Formula  Symmetry  Functional  G-modulus [GPa]  Elastic modulus (E) [GPa]  Poisson's ratio  Density [g cm⁻³]  Modulus of hydrostatic compression [GPa]  Elastic anisotropy (universal index)
CN2S3Y6  #12  r2SCAN  82.8  202  0.22  5.12  121  0.21